Calculated properties

Calculations on Sr3Ca3CoCu2Al3 [Cm] (at p = 2 GPa) with r²SCAN (remark: without LO-TO splitting) yield a highest phonon wavenumber at q = 0 (without LO–TO splitting) of 316 cm⁻¹.